When LiLaRu2O6 [P4/mmm] is calculated with DFT-PBEsol, the cell volume is 116.5 Å³ and the number of formula units Z is 1.
When K3Na9BiNb3O16 [R3m] is calculated with DFT-r2SCAN, the cell volume (hexagonal axes) is 1332 Å³ and the number of formula units Z is 3.
We ran vdW-DF-C09 on MnNbO4 [I-4m2] and found that its cell volume is 143.0 Å³ and its number of atoms in the cell is 12.
When CmPS3 [Pna21] is calculated with r²SCAN+rVV10, the cell volume (20 atoms) is 426.8 Å³.
We ran DFT-r2SCAN on PdPt2Zn3 [P4/mmm] and found that its cell volume is 84.36 Å³ and its number of atoms in the cell is 6.
We ran N12 on AlBPSb [Pm] and found that its cell volume (Z = 2) is 148.2 Å³.
When BaSr5Se2Te4 [C2/m] is calculated with DFT-r2SCAN, the cell volume (24 atoms) is 872.5 Å³.
We ran DFT-PBEsol on UZrC2 [R-3m] and found that its cell volume (hexagonal axes, 12 atoms) is 164.5 Å³.
When NH4GeI3 [R3m] is calculated with rev-vdW-DF2, the cell volume (hexagonal axes) is 627.2 Å³ and the number of formula units Z is 3.
When Y2MoO6 [P2/c] is calculated with DFT-r2SCAN, the cell volume (Z = 4) is 445.7 Å³.
We ran DFT-r2SCAN on La2AcNi6B6C3 [Immm] and found that its cell volume is 427.0 Å³ and its number of formula units Z is 2.
We ran PET-OMAD-S (machine-learned potential) on MgCd2Se3 [Cmc21] and found that its cell volume is 659.4 Å³ and its number of atoms in the cell is 24.
When SrHfAu2 [P4/mmm] is calculated with DFT-PBEsol, the cell volume (Z = 1) is 90.31 Å³.
When YScIn2N4 [Cm] is calculated with SevenNet-0 (machine-learned potential), the cell volume (Z = 2) is 210.1 Å³.
We ran MACE-MPA-0 (machine-learned potential) on Nb2SnO6 [C2/c] and found that its cell volume is 493.4 Å³ and its number of formula units Z is 4.
We ran r²SCAN+rVV10 on BeCdSn2P4 [I-4] and found that its cell volume is 357.0 Å³ and its number of atoms in the cell is 16.
We ran DFT-r2SCAN on Ti3CrC4 [Pm-3m] and found that its cell volume is 78.56 Å³ and its number of atoms in the cell is 8.
When LaAuGa2 [R-3m] is calculated with AM05, the cell volume (hexagonal axes) is 257.1 Å³ and the number of atoms in the cell is 12.
We ran DFT-r2SCAN on TaMo5 [Cmmm] and found that its cell volume (12 atoms) is 191.7 Å³.
We ran DFT-PBEsol on ordered ZnS0.5Se0.5 [R3m] and found that its cell volume (hexagonal axes, 12 atoms) is 248.3 Å³ and its volume per atom is 20.69 Å³.
When W2Mo2Se3Te5 [P3m1] is calculated with rev-vdW-DF2, the cell volume is 281.4 Å³, the number of formula units Z is 1 and the volume per atom is 23.45 Å³.
We ran PET-MAD-S 1.6 (machine-learned potential) on Zr3N2 [R-3c] and found that its cell volume (hexagonal axes, 30 atoms) is 434.4 Å³.
We ran DFT (LDA) on ScGaAl2N4 [Pm] and found that its cell volume (8 atoms) is 90.62 Å³.
When BaIrPtGe2 [P4/nmm] is calculated with DFT-r2SCAN, the cell volume (Z = 2) is 218.9 Å³.
When Cu3TaTe2S2 [Cmm2] is calculated with DFT-r2SCAN, the cell volume (16 atoms) is 376.6 Å³ and the volume per atom is 23.54 Å³.
When SrTaF7 [P21/m] is calculated with DFT-r2SCAN, the cell volume (18 atoms) is 235.6 Å³.
When ZnTlAs3O6 [R3] is calculated with DFT-r2SCAN, the cell volume (hexagonal axes) is 581.2 Å³ and the number of atoms in the cell is 33.
We ran DFT-PBE on NaTlSb2Se4 [C2/m] and found that its cell volume is 454.3 Å³, its number of atoms in the cell is 16 and its volume per atom is 28.40 Å³.
When NbPt3 [Pm-3m] is calculated with PBEsol+D3(BJ), the cell volume (4 atoms) is 59.94 Å³ and the volume per atom is 14.99 Å³.
We ran DFT-PBE on NbWCr2N2 [P4mm] and found that its cell volume (6 atoms) is 65.93 Å³.
When CoAl3O6 [R-3] is calculated with r²SCAN+U, the cell volume (hexagonal axes, 60 atoms) is 511.2 Å³.
When AgCu2Al4 [I4mm] is calculated with PET-MAD-S 1.6 (machine-learned potential), the cell volume is 205.0 Å³ and the number of atoms in the cell is 14.